First-principles data

| crystal | symmetry | functional | remark | result | experiment |
|---|---|---|---|---|---|
| Al5IrHf2 | C2/m | r²SCAN+D3(BJ)-ATM | - | volume 16.6 Å³/atom | - |
| Sc8Ge4TeSe3 | R-3m | PET-OMat-S (machine-learned potential) | - | C44 56.23 GPa; Voigt-Reuss-Hill Poisson ratio ν_VRH 0.257; longitudinal sound velocity vl (polycrystalline) 5.035 km/s; polycrystalline transverse sound velocity 2.879 km/s; Debye temperature from elastic constants 341.5 K | - |
| Al2Ti2Zr | P4/mbm | DFT (r2SCAN) | - | DOS at the Fermi level 0.71 per eV per atom | - |
| Zn3Cd3Te3SSe2 | Cm | Stillinger-Weber (force field) | - | polycrystalline transverse sound velocity 2.204 km/s; Debye temperature from elastic constants 243.1 K | - |
| PdTe2O5 | C2/c | r²SCAN+rVV10 | - | maximum phonon frequency 812 cm⁻¹; highest LO phonon frequency at Γ 812 cm⁻¹; average phonon frequency 328 cm⁻¹; Debye temperature from the mean phonon frequency 630 K; largest gap in the vibrational density of states (VDOS) 110 cm⁻¹; energy of zero-point lattice vibrations 61.0 meV atom⁻¹ | - |
| Au2ScCa | P4/mmm | DFT (r2SCAN) | - | optical reflectivity R at 450 nm 40 %; optical reflectivity R at 550 nm 42 %; optical reflectivity R at 633 nm 48 %; optical reflectivity R at 650 nm 50 % | - |
| Mo2InScO8 | P-3m1 | hybrid DFT (HSE06) | - | ε∞ 3.43; refractive index (RI) 1.85; birefringence magnitude 0.101; reflectance R (hν < Eg) 0.089; electronic contribution to the polarizability 22.8 Å³ per formula unit | - |
| Co6Nb2B | Fm-3m | DFT (r2SCAN) | - | elastic stiffness constant C11 356 GPa; elastic stiffness constant C12 155 GPa; elastic stiffness constant C44 110 GPa | - |
| Au2SeBr3 | P-1 | r²SCAN+rVV10 | - | χ (monolayer) 5.93 eV; overall nucleus-to-nucleus thickness of the 2D sheet 4.95 angstrom; interlayer distance in the bulk crystal 5.49 angstrom; shortest interlayer contact 3.41 angstrom | - |
| Nb2O5 | C2 | r²SCAN shifted to the HSE06 gap | - | n(0) 2.42; ε∞ 5.87; n(589 nm) 2.52; static electronic birefringence 0.322; Δn at 589 nm 0.357; Abbe no. 20 | Nb2O5 (B, C2/c): refractive index = 2.64 (at 632.8 nm) |
| a-SiLaOxNy (Si:La = 81:19, O:N = 71:29) | - | DFT (r2SCAN) | a learned potential made the glass | energy of formation (E_form) -2.456 eV atom⁻¹ | - |
| Rb3H6TeO6Cl3 | R-3c | DFT (r2SCAN) | - | mh* (ab plane) 23 mₑ; mh* along c 17 mₑ | - |